DFT results

Calculations on AuInSb2 [Pmm2] with r²SCAN yield a volume of 24.4 Å³/atom.
With r2SCAN+U, we obtain for LiVPO4 [Cmcm, #63] a highest phonon frequency of 1164 cm-1, a highest longitudinal phonon frequency at gamma of 1163 cm-1, a mean phonon frequency of 480 cm-1, a Debye temperature of the mean phonon frequency of 922 K, a widest phonon gap of 264 cm-1 and a zero point energy of 89.3 meV/atom.
Calculations on LiAlCr4Te8 [F-43m, #216] with r2SCAN+rVV10 shifted to the HSE06 gap yield a refractive index at long wavelengths of 3.37, an electronic permittivity of 11.4, a refractive index at 589 nm of 3.78, an onset of direct absorption at 1 per μm of 1.22 eV, a calculated onset above band gap of 0.70 eV and an onset of direct absorption at 10 per μm of 1.55 eV.
With r2SCAN with HSE06 band edges, we obtain for substitutional boron on the zirconium site (B_Zr) in baddeleyite (ZrO2) a transition level above valence band (0/-1) of 1.04 eV and a transition level below conduction band (0/-1) of 4.16 eV.
Calculations on BaRhO3 [Pnma, #62] with r²SCAN yield a density of 6.48 g/cm³, a cohesive energy of 5.05 eV/atom and a states at Fermi level of 0.315 per eV per atom.
With r2SCAN+rVV10, we obtain for Sr4P3 [I-43d, #220] a mean Bader basin volume (Sr) of 19.8 Å³ and a mean Bader basin volume (P) of 38.8 Å³.
With r²SCAN, we obtain for Ti4MoNi [P4/mmm] a volume of 15.3 Å³/atom.
With r2SCAN+rVV10, we obtain for a hexagonal AlN(10-10)/cubic HfN(100) junction (remark: an idealized interface; this method failed its lab check) an inverse interface capacitance with frozen ions of -0.5 m²/F and an added equivalent oxide thickness with frozen ions of -0.2 Å.
With r²SCAN, we obtain for MnNb2O6 [C2/m, #12] (remark: doubtful) a lattice constant c of 6.754 Å and a β of the conventional cell of 115.2 °.
With r²SCAN, we obtain for MoN2 [P-6m2, #187] (calculated at 600 K) a lattice thermal conductivity within one 100 nm grain (a) of 35 W/(m K), a lattice thermal conductivity within one 100 nm grain (b) of 35 W/(m K) and a lattice thermal conductivity within one 100 nm grain (c) of 32 W/(m K).
With r2SCAN+U+rVV10, we obtain for Na2MnGeBr6 [R3, #146] a magnetic moment of 0.00 μB/atom.
With r2SCAN+rVV10, we obtain for Tl(NH3)2F [C2/c, #15] an energy above hull of 33 meV/atom, a cohesive energy of 3.33 eV/atom, a density of 4.11 g/cm³ and a formation energy with spin-orbit coupling of -0.628 eV/atom.
Calculations on the gallium 2p3/2 core state in ordered Ga0.5Al0.5P [R3m, #160] with HSE06 yield a binding energy from the valence band top of 1113.27 eV.
Calculations on Fe9Al2In [P-3m1, #164] with r²SCAN yield a magnetic moment of 1.84 μB/atom.
Calculations on Ti3Pd5 [P4/mmm, #123] with PBEsol yield a bulk modulus of 183 GPa.
Calculations on C6H14Cl2Na2O9S2 [C2/c, #15] with r2SCAN+rVV10 yield a nearest neighbours (H–O) of 0.97 Å, a nearest neighbours (H–C) of 1.09 Å, a nearest neighbours (O–S) of 1.46 Å, a nearest neighbours (C–Cl) of 1.80 Å and a nearest neighbours (Na–O) of 2.27 Å.